DFT results

At the r²SCAN with HSE06 band edges level, Cr incorporated on the Sc sublattice (Cr_{Sc}) in monoclinic ScVO2(SeO3)2 (#14) (under the most favorable growth conditions for the defect) shows a charge-state +3 formation energy (EF at the VB maximum) of -0.02 eV, a charge-state 0 formation energy (EF at the VB maximum) of 0.75 eV and a charge-state -1 formation energy (EF at the VB maximum) of 3.91 eV.
At the r²SCAN with HSE06 band edges level, Si incorporated on the Ga sublattice (Si_{Ga}) in orthorhombic NaLaGa4S8 (#70) (Wyckoff position 32h (0.12, 0.26, 0.75), at the chemical potential limit most favourable to the defect) (remark: further charges may be stable) shows a charge-state +1 formation energy (EF at the VB maximum) of -1.61 eV and a charge-state -1 formation energy (EF at the VB maximum) of 4.61 eV.
According to r²SCAN with HSE06 band edges, Sm on In's site in In3GaO6 (Ia-3) (in the growth that favours it most) has a charge-state 0 formation energy (EF at the VB maximum) of 1.33 eV.
At the r²SCAN with HSE06 band edges level, Sb incorporated on the Sn sublattice (Sb_{Sn}) in orthorhombic SnGeO4 (#65) (under the most favorable growth conditions for the defect) (remark: further charges may be stable) shows a charge-state +1 formation energy (EF at the VB maximum) of -2.79 eV.
At the r²SCAN with HSE06 band edges level, the vanadium self-interstitial in epsilon-silver vanadium oxide (#12) (chemical potentials set by the host's decomposition products) (remark: further charges may be stable) shows a charge-state +4 formation energy (EF at the VB maximum) of -4.00 eV.
According to r²SCAN+rVV10 with HSE06 band edges, a H interstitial (H_{i}) in orthorhombic HgCd3Se4 (#31) (under the most favorable growth conditions for the defect) has a charge-state +1 formation energy (EF at the VB maximum) of 0.73 eV, a charge-state 0 formation energy (EF at the VB maximum) of 1.86 eV and a charge-state -1 formation energy (EF at the VB maximum) of 3.48 eV.
According to r²SCAN+rVV10 with HSE06 band edges, a H vacancy (V_{H}) in monoclinic calcium tartrate (#15) (Wyckoff position 8f (0.23, 0.22, 0.89), chemical potentials set by the host's decomposition products) has a charge-state +1 formation energy (EF at the VB maximum) of -1.33 eV, a charge-state 0 formation energy (EF at the VB maximum) of 1.11 eV and a charge-state -1 formation energy (EF at the VB maximum) of 4.81 eV.
At the r²SCAN with HSE06 band edges level, a F vacancy (V_{F}) in rhombohedral cesium hexafluoroantimonate (#148) (under the most favorable growth conditions for the defect) shows a charge-state +1 formation energy (EF at the VB maximum) of -3.00 eV, a charge-state 0 formation energy (EF at the VB maximum) of 1.36 eV and a charge-state -1 formation energy (EF at the VB maximum) of 7.18 eV.
At the r²SCAN+rVV10 with HSE06 band edges level, F incorporated on the Se sublattice (F_{Se}) in monoclinic Sr2Si2Se5 (#14) (4e (0.33, 0.51, 0.29), under optimal growth conditions for forming this defect) shows a charge-state +1 formation energy (EF at the VB maximum) of -0.33 eV and a charge-state -1 formation energy (EF at the VB maximum) of 3.68 eV.
According to r²SCAN+rVV10 with HSE06 band edges, a Cs vacancy (V_{Cs}) in orthorhombic CsNb4Br11 (#51) (under the most favorable growth conditions for the defect) (remark: further charges may be stable) has a charge-state -1 formation energy (EF at the VB maximum) of 1.17 eV.
At the r²SCAN with HSE06 band edges level, F incorporated on the S sublattice (F_{S}) in monoclinic Zn3Se2S (#9) (under the most favorable growth conditions for the defect) shows a charge-state +1 formation energy (EF at the VB maximum) of -0.29 eV, a charge-state 0 formation energy (EF at the VB maximum) of 2.20 eV and a charge-state -1 formation energy (EF at the VB maximum) of 3.93 eV.
According to r²SCAN+rVV10 with HSE06 band edges, Ba incorporated on the Mo sublattice (Ba_{Mo}) in 2H-molybdenum(IV) sulfide (#194) (under the most favorable growth conditions for the defect) (remark: further charges may be stable) has a charge-state +1 formation energy (EF at the VB maximum) of 8.00 eV, a charge-state 0 formation energy (EF at the VB maximum) of 8.08 eV, a charge-state -1 formation energy (EF at the VB maximum) of 8.44 eV and a charge-state -2 formation energy (EF at the VB maximum) of 9.64 eV.
According to r²SCAN with HSE06 band edges, Fe on Sr's site in BaSrO2 (R-3m) (in the growth that favours it most) has a charge-state 0 formation energy (EF at the VB maximum) of 1.79 eV and a charge-state -1 formation energy (EF at the VB maximum) of 5.74 eV.
According to r²SCAN+rVV10 with HSE06 band edges, N incorporated on the S sublattice (N_{S}) in trigonal WMoS4 (#164) (Wyckoff position 2d (1/3, 2/3, 0.94), most favorable growth conditions for the defect) has a charge-state 0 formation energy (EF at the VB maximum) of 1.46 eV and a charge-state -1 formation energy (EF at the VB maximum) of 1.93 eV.
According to r²SCAN with HSE06 band edges, Li on Sr's site in Sr7Hf(BO3)6 (R-3) (site 18f at 0.04 0.46 0.32, in the growth that favours it most) (remark: further charges may be stable) has a charge-state -1 formation energy (EF at the VB maximum) of 3.35 eV.
According to r²SCAN+rVV10 with HSE06 band edges, Sn incorporated on the Sb sublattice (Sn_{Sb}) in monoclinic antimony(III) selenide (#12) (4i site at (0.11, 0, 0.45), under the growth conditions most favorable for the defect) has a charge-state +1 formation energy (EF at the VB maximum) of 0.30 eV and a charge-state -1 formation energy (EF at the VB maximum) of 0.54 eV.
At the r²SCAN with HSE06 band edges level, a Se vacancy (V_{Se}) in rhombohedral Mg2SeS (#166) (under the most favorable growth conditions for the defect) (remark: further charges may be stable) shows a charge-state +2 formation energy (EF at the VB maximum) of -2.68 eV, a charge-state +1 formation energy (EF at the VB maximum) of -0.64 eV and a charge-state 0 formation energy (EF at the VB maximum) of 1.63 eV.
According to r²SCAN+rVV10 with HSE06 band edges, a Se vacancy (V_{Se}) in tetragonal Mg2Cd3Se5 (#119) (growth environment most conducive to this defect, lattice site 2c (0, 0.5, 0.25)) has a charge-state +2 formation energy (EF at the VB maximum) of -0.64 eV, a charge-state 0 formation energy (EF at the VB maximum) of 1.46 eV, a charge-state -1 formation energy (EF at the VB maximum) of 3.89 eV and a charge-state -2 formation energy (EF at the VB maximum) of 6.44 eV.
At the r²SCAN with HSE06 band edges level, a Li-on-Al antisite defect (Li_{Al}) in orthorhombic K2LiAlP2 (#72) (under the most favorable growth conditions for the defect) (remark: further charges may be stable) shows a charge-state -1 formation energy (EF at the VB maximum) of 1.90 eV and a charge-state -2 formation energy (EF at the VB maximum) of 2.93 eV.
At the r²SCAN with HSE06 band edges level, B incorporated on the C sublattice (B_{C}) in α-magnesium sesquicarbide (2a site (0, 0, 0), most favorable growth conditions for the defect) (remark: further charges may be stable) shows a charge-state +1 formation energy (EF at the VB maximum) of 1.41 eV, a charge-state 0 formation energy (EF at the VB maximum) of 0.81 eV and a charge-state -1 formation energy (EF at the VB maximum) of 1.62 eV.
At the r²SCAN with HSE06 band edges level, the N self-interstitial (N_{i}) in gamma-germanium(IV) nitride (#227) (chemical potentials set by the host's decomposition products) (remark: further charges may be stable) shows a charge-state +1 formation energy (EF at the VB maximum) of 3.75 eV, a charge-state 0 formation energy (EF at the VB maximum) of 5.40 eV and a charge-state -2 formation energy (EF at the VB maximum) of 11.89 eV.
At the r²SCAN with HSE06 band edges level, Zn incorporated on the Ga sublattice (Zn_{Ga}) in wurtzite gallium(III) arsenide (#186) (under the most favorable growth conditions for the defect) shows a charge-state 0 formation energy (EF at the VB maximum) of 0.39 eV and a charge-state -1 formation energy (EF at the VB maximum) of 0.43 eV.
According to r²SCAN with HSE06 band edges, interstitial H in MgHgSi2P4 (I-4) (in the growth that favours it most) has a charge-state +1 formation energy (EF at the VB maximum) of 0.23 eV, a charge-state 0 formation energy (EF at the VB maximum) of 2.38 eV and a charge-state -1 formation energy (EF at the VB maximum) of 3.32 eV.
At the r²SCAN with HSE06 band edges level, Mg on Al's site in Al4SiC4 (P63mc) (site 2b at 1/3 2/3 0.3, in the growth that favours it most) (remark: further charges may be stable) shows a charge-state -1 formation energy (EF at the VB maximum) of 1.17 eV.